First-principles data

Within r²SCAN+rVV10, MoWSe2Te2 (P3m1) is found to have a unit cell volume (6 atoms) of 138.0 Å³.

Within MACE-MPA-0 (machine-learned potential), SrCu2S4 (I41/a) is found to have a unit cell volume of 608.3 Å³ and a number of atoms in the cell of 28.

Within GGA-PBEsol, ScHf3N (Cmcm) is found to have a unit cell volume (20 atoms) of 357.9 Å³ and a volume per atom of 17.90 Å³.

Within HSE, ZnGaPO (Pca2_1) is found to have a unit cell volume (16 atoms) of 252.5 Å³.

lithium metagermanate (Cmc2_1) was studied in BEEF-vdW, where its unit cell volume equals 265.9 Å³ and its number of atoms in the cell equals 24.

Within MACE-MPA-0 (machine-learned potential), CdIn2SiO6 (R3) is found to have a unit cell volume (hexagonal axes, 60 atoms) of 691.0 Å³.

Ta4Nb2Mo (Cmmm) was studied in r²SCAN, where its unit cell volume (14 atoms) equals 253.5 Å³.

YAgSe2 (R-3m) was studied in SevenNet-0 (machine-learned potential), where its unit cell volume (hexagonal axes) equals 293.0 Å³, its number of formula units Z equals 3 and its volume per atom equals 24.42 Å³.

Within LDA, Au5Cu (P-62m) is found to have a unit cell volume of 95.93 Å³ and a number of formula units Z of 1.

Within r²SCAN, HfZr2TiPt4 (Pm) is found to have a unit cell volume of 146.4 Å³, a number of formula units Z of 1 and a volume per atom of 18.30 Å³.

Within SevenNet-l3i5 (machine-learned potential), Na5ClBr4 (I4/mmm) is found to have a unit cell volume of 534.0 Å³ and a number of formula units Z of 2.

Within r²SCAN, CoSi4 (P3_121) is found to have a unit cell volume of 204.6 Å³, a number of formula units Z of 3 and a volume per atom of 13.64 Å³.

infinite-layer CaCuO2 was studied in MACE-MPA-0 (machine-learned potential), where its unit cell volume equals 48.39 Å³ and its number of atoms in the cell equals 4.

Within GGA-PBE, NbSiAs (P4/nmm) is found to have a unit cell volume (Z = 2) of 98.11 Å³.

Within PET-MAD-S 1.6 (machine-learned potential), Ga4SbBi3 (R3m) is found to have a unit cell volume (hexagonal axes) of 751.5 Å³, a number of formula units Z of 3 and a volume per atom of 31.31 Å³.

Within r²SCAN, Zn2SnO4 (Pbam) is found to have a unit cell volume (14 atoms) of 161.6 Å³ and a volume per atom of 11.54 Å³.

Within CHGNet 0.3.0 (machine-learned potential), platinum (R-3m) is found to have a unit cell volume (hexagonal axes) of 141.5 Å³ and a number of atoms in the cell of 9.

CdSn2F6 (P-1) was studied in r²SCAN+rVV10, where its unit cell volume (18 atoms) equals 283.0 Å³.

WSb2Se5 (P6_3/mmc) was studied in r²SCAN+rVV10, where its unit cell volume equals 389.0 Å³ and its number of formula units Z equals 2.

Within HSE, Al5NAs2PSb (Cm) is found to have a unit cell volume (Z = 2) of 405.4 Å³ and a volume per atom of 20.27 Å³.

Within GGA-PBEsol, RbBaBi (P4/nmm) is found to have a unit cell volume of 309.6 Å³ and a number of atoms in the cell of 6.

Ba2LaSbO6 (C2/m) was studied in MACE-MPA-0 (machine-learned potential), where its unit cell volume equals 332.1 Å³, its number of atoms in the cell equals 20 and its volume per atom equals 16.61 Å³.

C16H14IN3O2 (P1) was studied in rVV10 (remark: doubtful: the cell isn't fully relaxed), where its unit cell volume equals 372.7 Å³ and its number of atoms in the cell equals 36.

Cs2AuSb (Cmcm) was studied in LAK, where its unit cell volume (16 atoms) equals 718.8 Å³ and its volume per atom equals 44.93 Å³.